Computed values

titanium disilicide (010) [Cmcm]/MgAu (110) stack by r²SCAN+rVV10 → work of separation 2.13 J/m², shortest distance across 2.49 Å, contact potential -0.28 eV
GaNi6Sc2 [C2/m] by r²SCAN → elastic constant (C44) 29.8 GPa, elastic constant (C55) 55.7 GPa, elastic constant (C66) 71.6 GPa, elastic constant (C15) 19.2 GPa, elastic constant (C25) -14.6 GPa, elastic constant (C35) 7.7 GPa
palladium diantimonide (100)/cobalt(II) fluoride (110) stack by r²SCAN+rVV10 → shortest distance across 2.56 Å, interface dipole -1.35 eV
Mo3CsSe3 [P63/m] by HSE06 with spin–orbit coupling → undoped carriers of each sign (300 K) 3.4e+19 per cm³, undoped carriers of each sign (600 K) 5.3e+19 per cm³, undoped carriers of each sign (900 K) 7.5e+19 per cm³
VInF2 [R-3m] by r²SCAN+U+rVV10 → mean Bader basin volume (In) 34.0 Å³, mean Bader basin volume (V) 11.0 Å³, mean Bader basin volume (F) 14.3 Å³
Bi2Ge4Se7 [R-3m] by r²SCAN+D4 → bulk modulus 32 GPa
In3HfMg2 [Cmmm] by r²SCAN → resistivity times mean free path along worst axis 23.2 ×10⁻¹⁶ Ω m²
AlAg4 [I4/m] by r²SCAN → unscreened plasma energy of free electrons 8.46 eV, least unscreened plasma energy over polarisations 8.39 eV, plasmonic quality −ε1/ε2 at 633 nm 4.1, sunlight absorbed by an opaque piece 16 %, daylight through a 10 nm film 49 %, width of hyperbolic range 0.00 eV
CaIr2Zn4 [I4/mmm] by r²SCAN → states at Fermi level with spin-orbit coupling 0.58 per eV per atom, cohesive energy with spin-orbit coupling 3.30 eV/atom
ScFe2Ga2C [P4/mmm] by r²SCAN → log moment slope with log volume 1.89, hydrostatic bulk modulus 124 GPa
HgMg4LiSi [P4/mmm] by r²SCAN → ratio of the second-greatest to the greatest of the three principal plasma energies 1, share of sunlight that a flat surface absorbs 46 %, transmittance of daylight through a film 10 nm thick 17 %, plasmonic quality −ε1/ε2 at 300 nm 1.27, reflectance at 300 nm 69 %, contrast of the reflectance between polarisations at 300 nm 5 points
Y8P4TeSe3 [Imm2] by SG4 → density of states within about 0.4 eV of the Fermi level 0.355 states/eV per atom